Simulation summary

Q: What does PBEsol give for SnAg₂In₂Sb (space group P4mm)?
A: The computed Eg is 0.00 eV.